Q: What does r2SCAN+rVV10 with HSE06 band edges give for a B-on-Se substitution in 2H-WSe$_{2}$ in P6$_{3}$/mmc?
A: The spectral width of the emission at T = 300 K (e⁻ capture, initial q = 0) is 0.19 eV.

Q: What does r2SCAN with HSE06 band edges give for a Cl-on-O substitution in Sr$_{3}$W$_{2}$O$_{9}$ in C2/c (8f site at (0.16, 0.01, 0.41)) (remark: further charges may be stable)?
A: The PL band width W(300 K) for hole capture by the 0 state is 0.66 eV.

Task: estimate the r2SCAN with HSE06 band edges result for a Ti-on-Al substitution in ordered Ga$_{0.5}$Al$_{0.5}$F$_{3}$ in R$\bar{3}$.
Answer: PL band width W(300 K) for hole capture by the 0 state 0.85 eV

Task: estimate the r2SCAN with HSE06 band edges result for a substitutional Cl impurity at the S site in Al2BiS4 in P4/nnc (remark: further charges may be stable).
Answer: PL band width W(300 K) for hole capture by the -1 state 0.61 eV

Task: estimate the r2SCAN with HSE06 band edges result for an As vacancy in ZnSiAsP in I2$_{1}$2$_{1}$2$_{1}$.
Answer: PL band width W(300 K) for hole capture by the -1 state 0.36 eV

Q: What does r2SCAN with HSE06 band edges give for O on F's site in rhombohedral YOF in R-3m?
A: The spectral width of the emission at T = 300 K (e⁻ capture, initial q = 0) is 0.72 eV.

Task: estimate the r2SCAN with HSE06 band edges result for Te on Sb's site in AgNiSbS3 in P212121.
Answer: PL band width W(300 K) for hole capture by the 0 state 0.20 eV

Q: What does r2SCAN with HSE06 band edges give for Mg on Na's site in RbNa2TmF6 in R3 (site 3a at 0 0 0.22) (remark: further charges may be stable)?
A: The PL band width W(300 K) for hole capture by the 0 state is 0.78 eV.